Calculations on monoclinic Cs2LiF3 (C2/m) with HSE06 yield a calculated VBM–CBM gap of 8.0 eV.

With HSE06, we obtain for orthorhombic PtHg4Cu3 (Pmmm) a calculated VBM–CBM gap of 0.0 eV.

Calculations on trigonal Pd2AuInSn (P3m1) with HSE06 yield a calculated VBM–CBM gap of 0.0 eV.

Calculations on orthorhombic Ti3Cu4Zn2 (Cccm) with r2SCAN yield a calculated VBM–CBM gap of 0.0 eV.

With HSE06, we obtain for orthorhombic PbCuTe2O7 (Pbcm) a calculated VBM–CBM gap of 3.5 eV.

With GW (G0W0@r2SCAN), we obtain for rhombohedral Bi3ScO6 (R-3) a calculated VBM–CBM gap of 3.7 eV.

Calculations on ScAgSn (F-43m) with HSE06 yield a calculated VBM–CBM gap of 0.0 eV.

Calculations on monoclinic Ga2SeS2 (Cc) with r2SCAN yield a calculated VBM–CBM gap of 2.2 eV.

Calculations on Sc4SbS3 (I4/mmm) with SOGGA yield a calculated VBM–CBM gap of 0.0 eV.

With r2SCAN0, we obtain for InAlO3 (R3m) (-3.6% biaxial strain in the (11-20) plane, other dimensions held) a calculated VBM–CBM gap of 5.6 eV.

With r2SCAN, we obtain for orthorhombic RuCuGa2 (Cmme) a calculated VBM–CBM gap of 0.0 eV.

Calculations on orthorhombic TiSn3O8 (Immm) with HSE06 yield a calculated VBM–CBM gap of 3.8 eV.

With rev-vdW-DF2, we obtain for tetragonal americium oxybromide (P4/nmm) (remark: doubtful) a calculated VBM–CBM gap of 0.0 eV.

With r2SCAN+rVV10, we obtain for Tl3Nd3NpS8 (R-3m) (remark: 4f levels left out) a calculated VBM–CBM gap of 1.1 eV.

Calculations on tetragonal InGa3P2As2 (P-4m2) with HSE06 yield a calculated VBM–CBM gap of 1.5 eV.

Calculations on tetragonal Li4PbBi3 (I4/mmm) with PBEsol yield a calculated VBM–CBM gap of 0.0 eV.